DFT results

1. Sr$_2$LuMn$_3$O$_7$ (Pmmm): r2SCAN (remark: another spin order may be lower) net moment 12.54 μB/formula unit
2. Mg(SCN)2 (Pm): r2SCAN magnetic moment 0.00 μB/formula unit
3. Ba7Eu(O2)8 (Cm): PBE0 (remark: the magnetic order is undecided) magnetic moment per formula unit 7.00 μB
4. InGaSe$_3$ (P6$_1$): r2SCAN magnetic moment 0.00 μB/formula unit